DFT results

With r2SCAN with HSE06 band edges, we obtain for Si_V in monoclinic GaVO4 [C2/m, monoclinic] a unpaired electrons (charge 0) of 1 and a unpaired electrons (charge -1) of 0.00.